Calculated properties

crystal; space group; theory; result
RbTlNb2Mo2O12; R3m; r2SCAN; "cell volume V (hexagonal axes) 763.0 Å³; number of atoms in the cell 54"
Sr7Al12ReO24Se2; Cm; r2SCAN; "cell volume V (92 atoms) 1599 Å³; volume per atom 17.38 Å³"
Zn2SnO4; Cmmm; r2SCAN; "cell volume V 163.7 Å³; number of formula units Z 2"
Ge2ON2; Cmc21; HSE06; "cell volume V (Z = 4) 278.0 Å³; volume per atom 13.90 Å³"